Computed values

Task: estimate the ab initio molecular dynamics (r2SCAN, at a learned potential's melting point) result for CaPdGe3 (space group I4mm).
Answer: heat of fusion by ab initio dynamics 89.5 kJ/mol, change of volume on melting 6.4 %, volume of the crystal at the calculated melting point, by ab initio dynamics 20.79 Å³ per atom, density of the melt at the calculated melting point, by ab initio dynamics 5.47 g/cm³, mean diffusion coefficient of the melt's atoms at the calculated melting point, by ab initio dynamics 1.5 10⁻⁵ cm²/s and density of states at the Fermi level of the melt at the calculated melting point, by ab initio dynamics 0.39 per eV and atom

Task: estimate the ab initio molecular dynamics (r2SCAN, at a learned potential's melting point) result for Mn5Si3-type Zr5Si3 (space group P63/mcm) (temperature: melting, phases: both).
Answer: heat of fusion by ab initio dynamics 336.0 kJ/mol, change of volume on melting 5.3 %, density of the melt at the calculated melting point, by ab initio dynamics 5.07 g/cm³, mean diffusion coefficient of the melt's atoms at the calculated melting point, by ab initio dynamics 3.7 10⁻⁵ cm²/s, density of states at the Fermi level of the melt at the calculated melting point, by ab initio dynamics 0.88 per eV and atom and volume of the crystal at the calculated melting point, by ab initio dynamics 21.03 Å³ per atom

Q: What does ab initio molecular dynamics (r2SCAN, at a learned potential's melting point) give for Sm2Ir3Ge5 (space group Ibam)?
A: The heat of fusion by ab initio dynamics is 348 kJ/mol, the change of volume on melting is 10.4 %, the volume of the crystal at the calculated melting point, by ab initio dynamics is 19.38 Å³ per atom, the density of the melt at the calculated melting point, by ab initio dynamics is 9.63 g/cm³, the mean diffusion coefficient of the melt's atoms at the calculated melting point, by ab initio dynamics is 1.9 10⁻⁵ cm²/s and the density of states at the Fermi level of the melt at the calculated melting point, by ab initio dynamics is 0.51 per eV and atom.

Q: What does ab initio molecular dynamics (r2SCAN, at a learned potential's melting point) give for Y2CuGe4 (space group Amm2)?
A: The heat of fusion by ab initio dynamics is 160.3 kJ/mol, the change of volume on melting is 6.6 %, the volume of the crystal at the calculated melting point, by ab initio dynamics is 20.90 Å³ per atom, the density of the melt at the calculated melting point, by ab initio dynamics is 5.66 g/cm³, the mean diffusion coefficient of the melt's atoms at the calculated melting point, by ab initio dynamics is 1.5 10⁻⁵ cm²/s and the density of states at the Fermi level of the melt at the calculated melting point, by ab initio dynamics is 0.44 per eV and atom.

Task: estimate the ab initio molecular dynamics (r2SCAN, at a learned potential's melting point) result for cubic CaAuBi.
Answer: heat of fusion by ab initio dynamics 71.4 kJ/mol, change of volume on melting 4.7 %, volume of the crystal at the calculated melting point, by ab initio dynamics 29.23 Å³ per atom, density of the melt at the calculated melting point, by ab initio dynamics 8.06 g/cm³ and density of states at the Fermi level of the melt at the calculated melting point, by ab initio dynamics 0.38 per eV and atom

Q: What does ab initio molecular dynamics (r2SCAN+rVV10, at a learned potential's melting point) give for SrRhSb (space group P21/c)?
A: The heat of fusion by ab initio dynamics is 69.9 kJ/mol, the change of volume on melting is 5.5 %, the volume of the crystal at the calculated melting point, by ab initio dynamics is 27.26 Å³ per atom, the density of the melt at the calculated melting point, by ab initio dynamics is 6.01 g/cm³, the mean diffusion coefficient of the melt's atoms at the calculated melting point, by ab initio dynamics is 0.9 10⁻⁵ cm²/s and the density of states at the Fermi level of the melt at the calculated melting point, by ab initio dynamics is 0.62 per eV and atom.

Q: What does ab initio molecular dynamics (r2SCAN, at a learned potential's melting point) give for BaPdSn (space group P21/c)?
A: The heat of fusion by ab initio dynamics is 60.9 kJ/mol, the change of volume on melting is 5.9 %, the volume of the crystal at the calculated melting point, by ab initio dynamics is 31.08 Å³ per atom, the density of the melt at the calculated melting point, by ab initio dynamics is 6.10 g/cm³, the mean diffusion coefficient of the melt's atoms at the calculated melting point, by ab initio dynamics is 1.0 10⁻⁵ cm²/s and the density of states at the Fermi level of the melt at the calculated melting point, by ab initio dynamics is 0.51 per eV and atom.

Q: What does ab initio molecular dynamics (r2SCAN, at a learned potential's melting point) give for Hf3MoZn2 (space group Cmmm)?
A: The heat of fusion by ab initio dynamics is 157.8 kJ/mol, the change of volume on melting is 4.2 %, the volume of the crystal at the calculated melting point, by ab initio dynamics is 18.91 Å³ per atom, the density of the melt at the calculated melting point, by ab initio dynamics is 10.71 g/cm³, the mean diffusion coefficient of the melt's atoms at the calculated melting point, by ab initio dynamics is 0.6 10⁻⁵ cm²/s and the density of states at the Fermi level of the melt at the calculated melting point, by ab initio dynamics is 0.82 per eV and atom.

Task: estimate the ab initio molecular dynamics (r2SCAN, at a learned potential's melting point) result for TiGe (space group Pnma).
Answer: heat of fusion by ab initio dynamics 51.6 kJ/mol, change of volume on melting 6.3 %, volume of the crystal at the calculated melting point, by ab initio dynamics 17.15 Å³ per atom, density of the melt at the calculated melting point, by ab initio dynamics 5.49 g/cm³, mean diffusion coefficient of the melt's atoms at the calculated melting point, by ab initio dynamics 1.1 10⁻⁵ cm²/s and density of states at the Fermi level of the melt at the calculated melting point, by ab initio dynamics 0.83 per eV and atom

Task: estimate the ab initio molecular dynamics (r2SCAN, at a learned potential's melting point) result for Rh2Sb (space group Pnma).
Answer: heat of fusion by ab initio dynamics 56.1 kJ/mol, change of volume on melting 6.5 %, volume of the crystal at the calculated melting point, by ab initio dynamics 17.06 Å³ per atom, density of the melt at the calculated melting point, by ab initio dynamics 9.98 g/cm³, mean diffusion coefficient of the melt's atoms at the calculated melting point, by ab initio dynamics 1.1 10⁻⁵ cm²/s and density of states at the Fermi level of the melt at the calculated melting point, by ab initio dynamics 0.87 per eV and atom

Q: What does ab initio molecular dynamics (r2SCAN, at a learned potential's melting point) give for Th3Pd2Ge4 (space group C2/m)?
A: The heat of fusion by ab initio dynamics is 268.2 kJ/mol, the change of volume on melting is 5.8 %, the volume of the crystal at the calculated melting point, by ab initio dynamics is 23.50 Å³ per atom, the density of the melt at the calculated melting point, by ab initio dynamics is 8.90 g/cm³, the mean diffusion coefficient of the melt's atoms at the calculated melting point, by ab initio dynamics is 1.6 10⁻⁵ cm²/s and the density of states at the Fermi level of the melt at the calculated melting point, by ab initio dynamics is 0.61 per eV and atom.

Q: What does ab initio molecular dynamics (r2SCAN, at a learned potential's melting point) give for Zr6Rh7Al16 (space group Fm-3m) (temperature: melting, phases: both)?
A: The heat of fusion by ab initio dynamics is 1003 kJ/mol, the change of volume on melting by ab initio dynamics is 8.8 %, the density of the melt at the calculated melting point, by ab initio dynamics is 5.29 g/cm³, the mean diffusion coefficient of the melt's atoms at the calculated melting point, by ab initio dynamics is 2.3 10⁻⁵ cm²/s, the density of states at the Fermi level of the melt at the calculated melting point, by ab initio dynamics is 0.55 per eV and atom and the volume of the crystal at the calculated melting point, by ab initio dynamics is 16.89 Å³ per atom.

Task: estimate the ab initio molecular dynamics (r2SCAN, at a learned potential's melting point) result for YGe3 (space group Cmcm).
Answer: heat of fusion by ab initio dynamics 88.4 kJ/mol, change of volume on melting 7.4 %, volume of the crystal at the calculated melting point, by ab initio dynamics 21.78 Å³ per atom, density of the melt at the calculated melting point, by ab initio dynamics 5.44 g/cm³, mean diffusion coefficient of the melt's atoms at the calculated melting point, by ab initio dynamics 1.9 10⁻⁵ cm²/s and density of states at the Fermi level of the melt at the calculated melting point, by ab initio dynamics 0.45 per eV and atom

Task: estimate the ab initio molecular dynamics (r2SCAN, at a learned potential's melting point) result for Ti5GaSn3 (space group P63/mcm).
Answer: heat of fusion by ab initio dynamics 308.7 kJ/mol, change of volume on melting 8.8 %, volume of the crystal at the calculated melting point, by ab initio dynamics 19.44 Å³ per atom, density of the melt at the calculated melting point, by ab initio dynamics 5.80 g/cm³, mean diffusion coefficient of the melt's atoms at the calculated melting point, by ab initio dynamics 1.6 10⁻⁵ cm²/s and density of states at the Fermi level of the melt at the calculated melting point, by ab initio dynamics 1.08 per eV and atom

Q: What does ab initio molecular dynamics (r2SCAN, at a learned potential's melting point) give for ScPd3Sn (space group Cmcm)?
A: The heat of fusion by ab initio dynamics is 87.0 kJ/mol, the change of volume on melting is 6.3 %, the volume of the crystal at the calculated melting point, by ab initio dynamics is 17.99 Å³ per atom, the density of the melt at the calculated melting point, by ab initio dynamics is 8.39 g/cm³, the mean diffusion coefficient of the melt's atoms at the calculated melting point, by ab initio dynamics is 1.1 10⁻⁵ cm²/s and the density of states at the Fermi level of the melt at the calculated melting point, by ab initio dynamics is 0.46 per eV and atom.

Q: What does ab initio molecular dynamics (r2SCAN, at a learned potential's melting point) give for C49 ZrSi2 (temperature: melting, phases: both)?
A: The heat of fusion by ab initio dynamics is 116.4 kJ/mol, the change of volume on melting is 8.0 %, the density of the melt at the calculated melting point, by ab initio dynamics is 4.21 g/cm³, the mean diffusion coefficient of the melt's atoms at the calculated melting point, by ab initio dynamics is 4.1 10⁻⁵ cm²/s, the density of states at the Fermi level of the melt at the calculated melting point, by ab initio dynamics is 0.55 per eV and atom and the volume of the crystal at the calculated melting point, by ab initio dynamics is 17.95 Å³ per atom.